We ran r2SCAN+rVV10 on Tl2AgScCl6 (I4/m, No. 87) and found that its energy above hull (E_hull) is 1 meV atom⁻¹, its E_coh is 3.65 eV atom⁻¹, its ρ is 4.93 g/cm3 and its formation enthalpy with spin-orbit coupling is -1.615 eV atom⁻¹.
When Cr2SnPoO8 (Cmmm, No. 65) is calculated with HSE06, the maximum magnitude of the atomic-sphere moment μ(Cr) is 2.41 Bohr magnetons.
We ran r2SCAN+U+rVV10 on Tl2SrCrCl6 (P-1, No. 2) and found that its NN Cr–Cl separation is 2.40 Å, its NN Sr–Cl separation is 2.83 Å and its NN Tl–Cl separation is 3.19 Å.
When CaBiInBr6 (P-31c, No. 163) is calculated with r2SCAN+rVV10, the cell volume per atom is 36.0 Å3/atom.
When MgAg2GeTe4 (I-42m, No. 121) is calculated with HSE06, the E_f is -0.37 eV atom⁻¹.
We ran r²SCAN on the (10-10) facet of 6H-perovskite Ba3YIr2O9 (terminated by a half layer of Ba2Y2, with O beneath) and found that its work function φ is 2.05 eV.
We ran r²SCAN on Tm2AlSi2 (Immm, No. 71) and found that its B_0 is 99 GPa.
We ran r²SCAN on Sr3Al3Ge2SbO14 (P321) and found that its dω/dP of the highest-frequency phonon is 4.8 cm-1/GPa, its −d ln ω_max/d ln V is 0.59, its minimum Grüneisen coefficient of vibrational modes with wavenumbers of at least 50 cm-1 is -0.6 and its bulk modulus (K) is 108 GPa.
We ran r²SCAN on ZrTiMo (Imma, No. 74) and found that its ρ is 7.02 g/cm3, its energy relative to competing phases is 23 meV atom⁻¹ and its total DOS at the Fermi energy is 1.15 per eV per atom.
When NbSb (Cmcm, No. 63) is calculated with r²SCAN, the ρλ along the worst axis is 29.7 ×10⁻¹⁶ Ω m².
When n-type carriers in CuInZrSe2S (Cmcm, No. 63) is calculated with r2SCAN + spin-orbit coupling (remark: The undoped crystal's own electrons and holes change the coefficient by 10 μV/K or more up to 10¹⁹ per cm³ at 600 K and up to 10¹⁹ at 900 K, and the second set's often at heavier doping and lower temperature too. Those values hang on the gap, and on giving electrons and holes the same relaxation time. r2SCAN usually makes a gap too narrow. HSE06 gives these bands a gap of 0.79 eV), the thermopower S with 1e+18 carriers/cm³ at 300 K is -514 μV K⁻¹, the thermopower S with 1e+19 carriers/cm³ at 300 K is -328 μV K⁻¹, the thermopower S with 1e+20 carriers/cm³ at 300 K is -185 μV K⁻¹ and the thermopower S with 1e+21 carriers/cm³ at 300 K is -42 μV K⁻¹.
When Co4PdNi (P-6m2, No. 187) is calculated with r2SCAN+SOC, the density of electronic states g(E) within roughly 0.2 eV on either side of the Fermi level is 0.579 states/eV per atom, the maximum atom-resolved spin moment is 1.941 Bohr magnetons and the largest orbital moment magnitude on any atom is 0.078 Bohr magnetons.